Simulation summary

When MgPd3Pt2 in P21/m is calculated with r²SCAN, the conventional cell volume is 181.3 Å³ and the number of atoms in the cell is 12.
When cubic calcium hexafluoroplumbate in Fm-3m, #225 is calculated with SCAN+rVV10, the conventional cell volume (32 atoms) is 637.5 Å³.
We ran r²SCAN+rVV10 on trigonal Cl9CsRb2Sb2 in P-3m1, #164 and found that its cell volume V is 436.1 Å³ and its number of formula units Z is 1.
We ran r²SCAN+rVV10 on monoclinic C17H13NO4Ti in P21, #4 and found that its unit cell volume is 678.2 Å³ and its number of atoms in the cell is 72.
We ran LDA on hexagonal STi2 in P63/mmc, #194 and found that its volume of the conventional unit cell is 90.67 Å³ and its number of atoms in the cell is 6.
We ran HSE on hexagonal PbPt2Sn in P-6m2, #187 and found that its cell volume V (Z = 1) is 84.13 Å³.
We ran GGA-PBEsol on monoclinic InNa5S4 in P21/m, #11 and found that its volume of the conventional unit cell is 457.9 Å³, its number of atoms in the cell is 20 and its volume per atom is 22.89 Å³.
We ran HSE on WTi2C2Si in P63/mmc and found that its unit cell volume (Z = 2) is 141.6 Å³.
We ran vdW-DF-C09 on AgNbO3 in Pm-3m and found that its cell volume is 62.25 Å³ and its number of atoms in the cell is 5.
We ran GGA-PBEsol on orthorhombic CdGeLi2Se2Te2 in Fmm2, #42 and found that its unit cell volume is 859.6 Å³, its number of formula units Z is 4 and its volume per atom is 26.86 Å³.
We ran r²SCAN on cubic Au2CaSr in Fm-3m, #225 and found that its volume of the unit cell is 409.1 Å³, its number of formula units Z is 4 and its volume per atom is 25.57 Å³.
We ran SOGGA11 on WMo2CoRu in Fmm2 and found that its unit-cell volume is 290.1 Å³ and its number of formula units Z is 4.
When trigonal Al2BGaP4 in P3m1, #156 is calculated with GGA-PBEsol, the volume of the conventional unit cell (8 atoms) is 144.9 Å³ and the volume per atom is 18.11 Å³.
When BaPtCl5 in C2/c is calculated with r²SCAN+rVV10, the unit cell volume is 689.4 Å³, the number of atoms in the cell is 28 and the volume per atom is 24.62 Å³.
We ran r²SCAN on CsCl-type lithium auride in Pm-3m, #221 and found that its unit cell volume (2 atoms) is 29.60 Å³ and its volume per atom is 14.80 Å³.
We ran GGA-PBE on rhombohedral CaCdO6Sn2 in R3, #146 and found that its volume of the conventional unit cell (hexagonal axes) is 412.9 Å³ and its number of formula units Z is 3.